Computed values

Ta4VSiB2 (I4/mcm) / DFT (PBE) / net moment: 0.00 μB/formula unit
HfGa2Al (I-4m2) / DFT (r2SCAN) / total magnetic moment: 0.00 μB per formula unit
RbOsO4 (I41/a) / DFT (r2SCAN) / magnetic moment: 0.00 μB/formula unit
iron germanium sulfide (Fe2GeS4) (I-42m) / vdW-DF-cx / net magnetisation per formula unit: 0.00 μB
Li2Fe4OF8 (Cc) / DFT (r2SCAN) / magnetic moment: 0.00 μB/formula unit
NbWTiVO8 (Cm) / DFT-LDA (remark: another spin order may be lower) / net moment: 1.48 μB/formula unit
cubic perovskite barium ruthenate / HSEsol / total spin moment: 2.17 μB/formula unit
Mo3N2 (Immm) / DFT (r2SCAN) / magnetic moment per formula unit: 0.00 μB
Co7Ni2Cu (P3m1) / DFT (PBEsol) (remark: another spin order may be lower) / magnetic moment: 12.18 μB/formula unit
LaBiO3 (R3c) / hybrid DFT (HSE06) / net magnetic moment: 0.00 μB per formula unit
Ba4Ti3O10 (C2/c) / DFT (r2SCAN) / total magnetic moment per formula unit: 0.00 μB
AcPt2 (P6/mmm) / DFT (PBE) / magnetic moment per formula unit: 0.00 μB
Ni6ZrO8 (Fm-3m) / DFT (r2SCAN) / magnetic moment: 0.00 μB/formula unit
BaIn4Te7 (P4/mbm) / r2SCAN+rVV10 / total spin moment per formula unit: 0.00 μB
HfTaCAs (P-6m2) / DFT (r2SCAN) / magnetic moment: 0.00 μB per formula unit
Sr8As5Br (I-4) / r2SCAN+rVV10 / magnetic moment: 0.00 μB/formula unit
monticellite (calcium magnesium orthosilicate) (Pnma) / DFT (r2SCAN) / total spin moment per formula unit: 0.00 μB
ScMg3 (Fm-3m) / DFT (r2SCAN) / total spin moment: 0.00 μB per formula unit
CsMg2V3O10 (P4/mmm) / PBE+U / magnetic moment per formula unit: 0.00 μB
Li2O (Pnma) / DFT (r2SCAN) / magnetic moment: 0.00 μB per formula unit
3R-MoTe2 (R3m) / r2SCAN+rVV10 / net moment: 0.00 μB/formula unit
NaCa2GdFe4Ti8O24 (Pm) / r2SCAN+U (remark: the magnetic order is undecided) / magnetic moment: 7.00 μB/formula unit
Co5NiP3 (Amm2) / LAK (remark: another spin order may be lower) / net moment per formula unit: 3.99 μB
L12 triiron aluminide / DFT (PBEsol) / total magnetic moment per formula unit: 6.78 μB